Computed values

Task: estimate the SevenNet-l3i5 (machine-learned potential) result for Nb4CN3 [Pm-3m].
Answer: unit cell volume 88.89 Å³ and number of formula units Z 1

Task: estimate the r²SCAN result for Pd2NiIn3 [P4/mmm].
Answer: cell volume V (6 atoms) 99.99 Å³

Q: What does r²SCAN give for MoY2N3 [P21/m]?
A: The cell volume (Z = 2) is 153.8 Å³.

Task: estimate the BEEF-vdW result for tetragonal neodymium orthovanadate.
Answer: unit cell volume (24 atoms) 360.2 Å³

Q: What does PET-MAD-S 1.6 (machine-learned potential) give for InSb2 [P6/mmm]?
A: The unit cell volume (Z = 1) is 82.21 Å³.

Q: What does r2SCAN+rVV10 give for Pb2ScNbO6 (PSN) [R3m]?
A: The volume of the conventional unit cell (hexagonal axes) is 408.0 Å³ and the number of atoms in the cell is 30.

Task: estimate the r²SCAN result for TaWN2 [P-3m1].
Answer: volume of the conventional unit cell 125.3 Å³, number of formula units Z 3 and volume per atom 10.44 Å³

Q: What does r2SCAN+U give for Al3CoO6 [R3]?
A: The cell volume V (hexagonal axes, 30 atoms) is 255.6 Å³.